First-principles data

compound, symmetry, functional, result
Pd₃Cu₂₁Ag₂Au₁₀, C2/m, r2SCAN, cell volume per atom 13.8 Å3/atom
C₇H₅BrO₂, P2₁/c, r²SCAN+rVV10, shortest H–O bond length 1.02 Å; shortest C–H bond length 1.08 Å; shortest C–O bond length 1.23 Å; smallest carbon–carbon separation d_min 1.38 Å; shortest C–Br bond length 1.90 Å